Task: estimate the PET-MAD, harmonic, on a structure that the potential relaxed and DFT didn't result for Sn2Ga2Ti [No. 224].
Answer: ratio of the lowest phonon gap's upper edge to its lower (1 if there is no gap) by a learned potential 1.6, zero-point energy by a learned potential 28.4 meV per atom and vibrational entropy at 298 K by a learned potential 184.0 J/(mol K)

Task: estimate the PET-MAD, harmonic, on a structure that the potential relaxed and DFT didn't result for HfCrO5 [No. 92].
Answer: ratio of the lowest phonon gap's upper edge to its lower (1 if there is no gap) by a learned potential 1.22, zero-point energy by a learned potential 76.2 meV per atom and vibrational entropy at 298 K by a learned potential 133.7 J/(mol K)

Task: estimate the PET-MAD, harmonic, on a structure that the potential relaxed and DFT didn't result for B2SeS2 [No. 15].
Answer: ratio of the lowest phonon gap's upper edge to its lower (1 if there is no gap) by a learned potential 1.24, zero-point energy by a learned potential 75.2 meV per atom and vibrational entropy at 298 K by a learned potential 88.5 J/(mol K)

Task: estimate the a learned potential, harmonic, on a structure that the potential relaxed and DFT didn't result for Zn3W2O9 [P21/m].
Answer: ratio of the lowest phonon gap's upper edge to its lower (1 if there is no gap) by a learned potential 1.18, zero-point energy by a learned potential 66.8 meV per atom and vibrational entropy at 298 K by a learned potential 336 J/(mol K)

Q: What does PET-MAD, harmonic, on a structure that the potential relaxed and DFT didn't give for RhOSe [No. 62]?
A: The ratio of the lowest phonon gap's upper edge to its lower (1 if there is no gap) by a learned potential is 1.09, the zero-point energy by a learned potential is 51.4 meV per atom and the vibrational entropy at 298 K by a learned potential is 70.2 J/(mol K).

Q: What does a learned potential, harmonic, on a structure that the potential relaxed and DFT didn't give for CsSc10Hf4Te24 [C2/m] (element: Cs)?
A: The ratio of the lowest phonon gap's upper edge to its lower (1 if there is no gap) by a learned potential is 1.06, the zero-point energy by a learned potential is 23.0 meV per atom, the vibrational entropy at 298 K by a learned potential is 1630 J/(mol K) and the mean frequency of Cs's vibrations by a learned potential is 45 cm⁻¹.

Task: estimate the a learned potential, harmonic, on a structure that the potential relaxed and DFT didn't result for GaDy3O6 [No. 36].
Answer: ratio of the lowest phonon gap's upper edge to its lower (1 if there is no gap) by a learned potential 1.01, zero-point energy by a learned potential 60.0 meV per atom and vibrational entropy at 298 K by a learned potential 215 J/(mol K)

Task: estimate the PET-OMat, harmonic, on a structure that the potential relaxed and DFT didn't result for La2Ca3N4 [No. 12].
Answer: ratio of the lowest phonon gap's upper edge to its lower (1 if there is no gap) by a learned potential 1, zero-point energy by a learned potential 44.0 meV per atom and vibrational entropy at 298 K by a learned potential 237.6 J/(mol K)

Q: What does PET-MAD, harmonic, on a structure that the potential relaxed and DFT didn't give for Mg3O5Se [No. 2]?
A: The ratio of the lowest phonon gap's upper edge to its lower (1 if there is no gap) by a learned potential is 1, the zero-point energy by a learned potential is 71.1 meV per atom and the vibrational entropy at 298 K by a learned potential is 144.9 J/(mol K).

Task: estimate the PET-MAD, harmonic, on a structure that the potential relaxed and DFT didn't result for Y3S5 [P21].
Answer: ratio of the lowest phonon gap's upper edge to its lower (1 if there is no gap) by a learned potential 1.15, zero-point energy by a learned potential 37.0 meV per atom and vibrational entropy at 298 K by a learned potential 237.6 J/(mol K)

Q: What does PET-OMat, harmonic, on a structure that the potential relaxed and DFT didn't give for BaCr2RuO6 [C2/m]?
A: The ratio of the lowest phonon gap's upper edge to its lower (1 if there is no gap) by a learned potential is 1.11, the zero-point energy by a learned potential is 61.6 meV per atom and the vibrational entropy at 298 K by a learned potential is 200 J/(mol K).

Task: estimate the PET-MAD, harmonic, on a structure that the potential relaxed and DFT didn't result for Ba2O3 [No. 141].
Answer: ratio of the lowest phonon gap's upper edge to its lower (1 if there is no gap) by a learned potential 2.53, zero-point energy by a learned potential 41.1 meV per atom and vibrational entropy at 298 K by a learned potential 160.5 J/(mol K)

Q: What does PET-MAD, harmonic, on a structure that the potential relaxed and DFT didn't give for CaGaSb2 [Pbam]?
A: The ratio of the lowest phonon gap's upper edge to its lower (1 if there is no gap) by a learned potential is 1, the zero-point energy by a learned potential is 23.2 meV per atom and the vibrational entropy at 298 K by a learned potential is 163.6 J/(mol K).

Q: What does PET-OMat, harmonic, on a structure that the potential relaxed and DFT didn't give for SrMnGeO5 [Cmce]?
A: The ratio of the lowest phonon gap's upper edge to its lower (1 if there is no gap) by a learned potential is 1, the zero-point energy by a learned potential is 66.3 meV per atom and the vibrational entropy at 298 K by a learned potential is 161.6 J/(mol K).

Task: estimate the a learned potential, harmonic, on a structure that the potential relaxed and DFT didn't result for Al9Ca5 [No. 166] (element: Al).
Answer: ratio of the lowest phonon gap's upper edge to its lower (1 if there is no gap) by a learned potential 1.06, zero-point energy by a learned potential 36.4 meV per atom, vibrational entropy at 298 K by a learned potential 403 J/(mol K), mean frequency of Al's vibrations by a learned potential 214 cm⁻¹ and root-mean-square displacement of Al along one axis at 298 K by a learned potential 0.097 Å

Q: What does PET-MAD, harmonic, on a structure that the potential relaxed and DFT didn't give for Zn2La2S5 [No. 62]?
A: The ratio of the lowest phonon gap's upper edge to its lower (1 if there is no gap) by a learned potential is 1.09, the zero-point energy by a learned potential is 33.3 meV per atom and the vibrational entropy at 298 K by a learned potential is 296.1 J/(mol K).

Task: estimate the PET-OMat, harmonic, on a structure that the potential relaxed and DFT didn't result for AlNiBa2N3 [No. 14].
Answer: ratio of the lowest phonon gap's upper edge to its lower (1 if there is no gap) by a learned potential 1.09, zero-point energy by a learned potential 55.2 meV per atom and vibrational entropy at 298 K by a learned potential 188.3 J/(mol K)

Q: What does a learned potential, harmonic, on a structure that the potential relaxed and DFT didn't give for Zr8Pb3Ca5O24 [No. 26] (element: Pb)?
A: The ratio of the lowest phonon gap's upper edge to its lower (1 if there is no gap) by a learned potential is 1.14, the zero-point energy by a learned potential is 58.4 meV per atom, the vibrational entropy at 298 K by a learned potential is 888 J/(mol K), the mean frequency of Pb's vibrations by a learned potential is 79 cm⁻¹ and the root-mean-square displacement of Pb along one axis at 298 K by a learned potential is 0.097 Å.

Q: What does PET-MAD, harmonic, on a structure that the potential relaxed and DFT didn't give for SnAlNi3 [No. 10]?
A: The ratio of the lowest phonon gap's upper edge to its lower (1 if there is no gap) by a learned potential is 1.03, the zero-point energy by a learned potential is 37.3 meV per atom and the vibrational entropy at 298 K by a learned potential is 145.0 J/(mol K).

Q: What does PET-OMat, harmonic, on a structure that the potential relaxed and DFT didn't give for NiGaF5 [C2221]?
A: The ratio of the lowest phonon gap's upper edge to its lower (1 if there is no gap) by a learned potential is 1, the zero-point energy by a learned potential is 53.0 meV per atom and the vibrational entropy at 298 K by a learned potential is 156.8 J/(mol K).

Q: What does a learned potential, harmonic, on a structure that the potential relaxed and DFT didn't give for BeZnS2 [No. 33]?
A: The ratio of the lowest phonon gap's upper edge to its lower (1 if there is no gap) by a learned potential is 1.24, the zero-point energy by a learned potential is 58.1 meV per atom and the vibrational entropy at 298 K by a learned potential is 86.4 J/(mol K).

Q: What does a learned potential, harmonic, on a structure that the potential relaxed and DFT didn't give for InBe31PTe31 [No. 1]?
A: The ratio of the lowest phonon gap's upper edge to its lower (1 if there is no gap) by a learned potential is 1.23, the zero-point energy by a learned potential is 53.6 meV per atom and the vibrational entropy at 298 K by a learned potential is 1664 J/(mol K).

Task: estimate the a learned potential, harmonic, on a structure that the potential relaxed and DFT didn't result for ordered TlSbTe0.5S1.5 [No. 2].
Answer: ratio of the lowest phonon gap's upper edge to its lower (1 if there is no gap) by a learned potential 1.21, zero-point energy by a learned potential 22.8 meV per atom and vibrational entropy at 298 K by a learned potential 182.4 J/(mol K)

Q: What does a learned potential, harmonic, on a structure that the potential relaxed and DFT didn't give for AuCsGe2Cl6 [No. 205]?
A: The ratio of the lowest phonon gap's upper edge to its lower (1 if there is no gap) by a learned potential is 1.13, the zero-point energy by a learned potential is 28.6 meV per atom and the vibrational entropy at 298 K by a learned potential is 420 J/(mol K).

Q: What does PET-MAD, harmonic, on a structure that the potential relaxed and DFT didn't give for Ti3AlN5 [No. 12]?
A: The ratio of the lowest phonon gap's upper edge to its lower (1 if there is no gap) by a learned potential is 1.02, the zero-point energy by a learned potential is 80.1 meV per atom and the vibrational entropy at 298 K by a learned potential is 128.7 J/(mol K).

Q: What does PET-MAD, harmonic, on a structure that the potential relaxed and DFT didn't give for CuNbO4 [P21/m]?
A: The ratio of the lowest phonon gap's upper edge to its lower (1 if there is no gap) by a learned potential is 1.05, the zero-point energy by a learned potential is 72.7 meV per atom and the vibrational entropy at 298 K by a learned potential is 108.0 J/(mol K).

Task: estimate the PET-MAD, harmonic, on a structure that the potential relaxed and DFT didn't result for AgLa3O5 [No. 11].
Answer: ratio of the lowest phonon gap's upper edge to its lower (1 if there is no gap) by a learned potential 1, zero-point energy by a learned potential 45.7 meV per atom and vibrational entropy at 298 K by a learned potential 254.7 J/(mol K)

Task: estimate the PET-MAD, harmonic, on a structure that the potential relaxed and DFT didn't result for ordered Sc0.8Al0.2N [No. 87].
Answer: ratio of the lowest phonon gap's upper edge to its lower (1 if there is no gap) by a learned potential 1, zero-point energy by a learned potential 72.0 meV per atom and vibrational entropy at 298 K by a learned potential 30.6 J/(mol K)

Q: What does a learned potential, harmonic, on a structure that the potential relaxed and DFT didn't give for BaNa2O [No. 129]?
A: The ratio of the lowest phonon gap's upper edge to its lower (1 if there is no gap) by a learned potential is 1, the zero-point energy by a learned potential is 24.2 meV per atom and the vibrational entropy at 298 K by a learned potential is 162.8 J/(mol K).

Q: What does a learned potential, harmonic, on a structure that the potential relaxed and DFT didn't give for RuMgLaSrO6 [No. 4]?
A: The ratio of the lowest phonon gap's upper edge to its lower (1 if there is no gap) by a learned potential is 1.08, the zero-point energy by a learned potential is 63.1 meV per atom and the vibrational entropy at 298 K by a learned potential is 204 J/(mol K).

Q: What does PET-MAD, harmonic, on a structure that the potential relaxed and DFT didn't give for Si2Se3 [No. 12]?
A: The ratio of the lowest phonon gap's upper edge to its lower (1 if there is no gap) by a learned potential is 1.41, the zero-point energy by a learned potential is 41.7 meV per atom and the vibrational entropy at 298 K by a learned potential is 160.5 J/(mol K).

Q: What does PET-OMat, harmonic, on a structure that the potential relaxed and DFT didn't give for VZrGe2 [No. 129]?
A: The ratio of the lowest phonon gap's upper edge to its lower (1 if there is no gap) by a learned potential is 1, the zero-point energy by a learned potential is 34.2 meV per atom and the vibrational entropy at 298 K by a learned potential is 121.2 J/(mol K).